* Ba3LaScS6 (R-3c), at 600 K: r²SCAN+rVV10 median mean free path Λ of thermal energy carriers 18 nm, thermal-conductivity-weighted median phonon group velocity 2.5 km/s, median phonon lifetime (heat-carrying modes) 7.1 ps
* monoclinic Cu$_{3}$AsSe$_{3}$S (Cm), at 300 K: r2SCAN median mean free path Λ of thermal energy carriers 99 nm, thermal-conductivity-weighted median phonon group velocity 2.2 km/s, median phonon lifetime (heat-carrying modes) 40 ps
* Ce3CuSiS7 (P63), at 600 K: r2SCAN median mean free path Λ of thermal energy carriers 31 nm, thermal-conductivity-weighted median phonon group velocity 2.5 km/s, median phonon lifetime (heat-carrying modes) 7.8 ps
* rhombohedral TiNb$_{3}$O$_{6}$ (R$\bar{3}$), at 600 K: r²SCAN+U median mean free path Λ of thermal energy carriers 46 nm, thermal-conductivity-weighted median phonon group velocity 3.9 km/s, median phonon lifetime (heat-carrying modes) 11 ps
* HoBi2O4I (P4/mmm), at 600 K: r2SCAN median mean free path Λ of thermal energy carriers 6.6 nm, thermal-conductivity-weighted median phonon group velocity 2.0 km/s, median phonon lifetime (heat-carrying modes) 4.0 ps
* orthorhombic LaBO$_{3}$, at 300 K: r2SCAN median mean free path Λ of thermal energy carriers 17 nm, thermal-conductivity-weighted median phonon group velocity 2.9 km/s, median phonon lifetime (heat-carrying modes) 5.7 ps
* monoclinic Sr$_{2}$TbRuO$_{6}$ (P2$_{1}$/c), at 600 K: r2SCAN median mean free path Λ of thermal energy carriers 11 nm, thermal-conductivity-weighted median phonon group velocity 2.8 km/s, median phonon lifetime (heat-carrying modes) 3.7 ps
* monoclinic Ba$_{3}$SnP$_{3}$ (P2$_{1}$/c), at 600 K: r²SCAN+rVV10 median mean free path Λ of thermal energy carriers 12 nm, thermal-conductivity-weighted median phonon group velocity 1.9 km/s, median phonon lifetime (heat-carrying modes) 4.8 ps
* orthorhombic Ho(TeO$_{3}$)Cl (Pnma), at 300 K: r2SCAN median mean free path Λ of thermal energy carriers 15 nm, thermal-conductivity-weighted median phonon group velocity 2.0 km/s, median phonon lifetime (heat-carrying modes) 5.8 ps
* monoclinic TaVO$_{4}$ (C2/m), at 300 K: r²SCAN+U median mean free path Λ of thermal energy carriers 66 nm, thermal-conductivity-weighted median phonon group velocity 3.0 km/s, median phonon lifetime (heat-carrying modes) 18 ps
* MoRu7 (P-6m2), at 600 K: r2SCAN median mean free path Λ of thermal energy carriers 17 nm, thermal-conductivity-weighted median phonon group velocity 2.6 km/s, median phonon lifetime (heat-carrying modes) 7.3 ps
* monoclinic MnFeSi$_{2}$O$_{6}$ (C2/c), at 300 K: r²SCAN+U median mean free path Λ of thermal energy carriers 16 nm, thermal-conductivity-weighted median phonon group velocity 3.3 km/s, median phonon lifetime (heat-carrying modes) 4.4 ps